Computed values

- Hf3Al2 intermetallic [P4_2/mnm, No. 136]: r²SCAN electronic DOS at the Fermi energy 0.92 per eV per atom
- NdEr3S6 (neodymium erbium sulfide) [P2_1/m, No. 11], chlorine-on-sulfur substitution (ClS), 2e (0.48, 0.25, 0.11), under optimal growth conditions for forming this defect: r²SCAN with HSE06 band edges (remark: further charges may be stable) formation energy E_f of the defect with charge +1 for a Fermi level at the top of the valence band -1.55 eV, formation energy E_f of the defect with charge 0 for a Fermi level at the top of the valence band 0.21 eV
- KAlAs2O7 [P-1, No. 2]: r²SCAN electric field gradient (EFG) Vzz at aluminum nuclei 0.78 ×10²¹ V/m², EFG asymmetry parameter η at the Al site 0.21, Al quadrupolar coupling magnitude 2.75 MHz, highest nuclear quadrupole resonance frequency of aluminum 0.818 MHz
- CaCuF4 (calcium copper fluoride) [I4/mcm, No. 140]: r²SCAN E(VB) − E(VB−1) in the spin channel of the valence-band maximum 0.00 eV
- Ca5Cu2Ir2O12 (calcium copper iridium oxide) [P1, No. 1]: r²SCAN second-order elastic constant C11 151 GPa, second-order elastic constant C12 63.2 GPa, second-order elastic constant C13 69.4 GPa, second-order elastic constant C22 176 GPa, second-order elastic constant C23 64.5 GPa, second-order elastic constant C33 189 GPa
- GaBiSe (gallium bismuth selenide) [P2_1/m, No. 11]: r²SCAN+D3(BJ) (remark: doubtful) conduction-band effective mass 0.28 m_0
- In3B2N5 [C2/m, No. 12]: PET-OMAD-S (machine-learned potential) lowest Γ-point phonon frequency excluding acoustic modes (imaginary reported as negative) -476.4 cm^-1
- InAlSb2 (indium aluminum antimonide) [P-4m2, No. 115], oxygen-on-antimony substitution (OSb), defect formation energy minimized over growth conditions: r²SCAN+rVV10 with HSE06 band edges formation energy E_f of the defect with charge +1 for a Fermi level at the top of the valence band 2.82 eV, formation energy E_f of the defect with charge -1 for a Fermi level at the top of the valence band 3.35 eV, formation energy E_f of the defect with charge -2 for a Fermi level at the top of the valence band 4.81 eV, formation energy E_f of the defect with charge -3 for a Fermi level at the top of the valence band 6.22 eV